Simulation summary

wurtzite zinc oxide, Cu–F defect pair (Cu_Zn–F_O) by hybrid DFT (HSE06) → net magnetic moment of the defect with charge +1 1 μ_B, net magnetic moment of the defect with charge 0 0 μ_B
cubic gallium arsenide, Be–O defect pair (Be_Ga–O_As) by hybrid DFT (HSE06) → net magnetic moment of the defect with charge 0 0 μ_B
HZO in Pc, No. 7, W–Y defect pair (W_Hf–Y_Zr), atomically ordered alloy by hybrid DFT (HSE06) → net magnetic moment of the defect with charge +1 0 μ_B, net magnetic moment of the defect with charge 0 1 μ_B, net magnetic moment of the defect with charge -1 2 μ_B, net magnetic moment of the defect with charge -2 3 μ_B, net magnetic moment of the defect with charge -3 2 μ_B